DFT results

Mg8Si3Ge (space group Pm-3m) | DFT (LDA) | conventional cell volume (12 atoms): 247.3 Å³